Task: estimate the DFT (r2SCAN) result for Cu₂In₃ (P-3m1).
Answer: density 8.13 g/cm³

Task: estimate the DFT (r2SCAN) result for O₄RuTa (C2/m).
Answer: density 8.53 g/cm³, energy above competing phases 107 meV/atom, cohesive energy 6.41 eV/atom and states at Fermi level 0.14 per eV per atom